According to DFT-r2SCAN, Cu2NiSc4Zn (R-3m, #166) (remark: metallic, and in good metals electrons carry most of the heat) has a bulk over shear modulus of 2.07, a longitudinal sound speed of 5.48 km/s, a transverse sound speed of 2.97 km/s, a mean sound speed of 3.31 km/s, a Debye temperature of 384 K and a minimum lattice thermal conductivity of 0.96 W/(m K).
At the DFT-r2SCAN level, HoHO (holmium hydride oxide) (F-43m, #216) shows a bulk over shear modulus of 1.68, a longitudinal sound speed of 5.50 km/s, a transverse sound speed of 3.17 km/s, a mean sound speed of 3.52 km/s, a Debye temperature of 458 K and a minimum lattice thermal conductivity of 1.3 W/(m K).
At the DFT-r2SCAN level, CrB (Pnma) (remark: metallic, and in good metals electrons carry most of the heat) shows a bulk over shear modulus of 1.06, a longitudinal sound speed of 8.58 km/s, a transverse sound speed of 5.54 km/s, a mean sound speed of 6.08 km/s, a Debye temperature of 890 K and a minimum lattice thermal conductivity of 2.6 W/(m K).
According to DFT-r2SCAN, Bi7O18Ta3 (P1, #1) has a bulk over shear modulus of 1.71, a longitudinal sound speed of 3.99 km/s, a transverse sound speed of 2.29 km/s, a mean sound speed of 2.54 km/s, a Debye temperature of 309 K and a minimum lattice thermal conductivity of 0.79 W/(m K).
According to r²SCAN+U, TiF3 (titanium trifluoride) (C2/c, #15) has a bulk over shear modulus of 0.71, a longitudinal sound speed of 3.90 km/s, a transverse sound speed of 2.72 km/s, a mean sound speed of 2.96 km/s, a Debye temperature of 367 K and a minimum lattice thermal conductivity of 0.90 W/(m K).
At the DFT-r2SCAN level, Fe2Ge2Sm (I4/mmm, #139) (remark: metallic, and in good metals electrons carry most of the heat) shows a bulk over shear modulus of 1.93, a longitudinal sound speed of 4.88 km/s, a transverse sound speed of 2.70 km/s, a mean sound speed of 3.01 km/s, a Debye temperature of 347 K and a minimum lattice thermal conductivity of 0.86 W/(m K).
At the r²SCAN+rVV10 level, CuInSnSe4 (Imma) shows a bulk over shear modulus of 2.59, a longitudinal sound speed of 4.12 km/s, a transverse sound speed of 2.08 km/s, a mean sound speed of 2.33 km/s, a Debye temperature of 241 K and a minimum lattice thermal conductivity of 0.56 W/(m K).
At the DFT-r2SCAN level, BaO6PdTe (P312, #149) shows a bulk over shear modulus of 2.43, a longitudinal sound speed of 5.25 km/s, a transverse sound speed of 2.71 km/s, a mean sound speed of 3.03 km/s, a Debye temperature of 363 K and a minimum lattice thermal conductivity of 0.96 W/(m K).
According to r²SCAN+rVV10, Be(NO3)2·4H2O (I-42d, #122) has a bulk over shear modulus of 2.73, a longitudinal sound speed of 4.74 km/s, a transverse sound speed of 2.35 km/s, a mean sound speed of 2.64 km/s, a Debye temperature of 371 K and a minimum lattice thermal conductivity of 1.2 W/(m K).
At the DFT-r2SCAN level, Fe4Ge (P-1) (remark: metallic, and in good metals electrons carry most of the heat) shows a bulk over shear modulus of 2.32, a longitudinal sound speed of 5.70 km/s, a transverse sound speed of 2.98 km/s, a mean sound speed of 3.34 km/s, a Debye temperature of 432 K and a minimum lattice thermal conductivity of 1.2 W/(m K).
At the DFT-r2SCAN level, Co4CuGaSe8 (F-43m, #216) shows a bulk over shear modulus of 1.91, a longitudinal sound speed of 5.03 km/s, a transverse sound speed of 2.79 km/s, a mean sound speed of 3.11 km/s, a Debye temperature of 352 K and a minimum lattice thermal conductivity of 0.85 W/(m K).
At the DFT-r2SCAN level, Al2BaZn (R-3m, #166) (remark: metallic, and in good metals electrons carry most of the heat) shows a bulk over shear modulus of 1.47, a longitudinal sound speed of 4.45 km/s, a transverse sound speed of 2.65 km/s, a mean sound speed of 2.94 km/s, a Debye temperature of 294 K and a minimum lattice thermal conductivity of 0.62 W/(m K).
According to DFT-r2SCAN, Pd4Th3 (R-3, #148) (remark: metallic, and in good metals electrons carry most of the heat) has a bulk over shear modulus of 5.59, a longitudinal sound speed of 3.41 km/s, a transverse sound speed of 1.30 km/s, a mean sound speed of 1.47 km/s, a Debye temperature of 155 K and a minimum lattice thermal conductivity of 0.42 W/(m K).
At the DFT-r2SCAN level, Sc6WO12 (R-3) shows a bulk over shear modulus of 2.17, a longitudinal sound speed of 7.66 km/s, a transverse sound speed of 4.09 km/s, a mean sound speed of 4.57 km/s, a Debye temperature of 606 K and a minimum lattice thermal conductivity of 1.7 W/(m K).
According to DFT-r2SCAN, rock-salt magnesium selenide (Fm-3m, #225) has a bulk over shear modulus of 1.42, a longitudinal sound speed of 5.54 km/s, a transverse sound speed of 3.33 km/s, a mean sound speed of 3.69 km/s, a Debye temperature of 401 K and a minimum lattice thermal conductivity of 0.91 W/(m K).
According to DFT-r2SCAN, Ti5Nb2Au (I4/mmm) (remark: metallic, and in good metals electrons carry most of the heat) has a bulk over shear modulus of 3.59, a longitudinal sound speed of 4.93 km/s, a transverse sound speed of 2.22 km/s, a mean sound speed of 2.51 km/s, a Debye temperature of 290 K and a minimum lattice thermal conductivity of 0.79 W/(m K).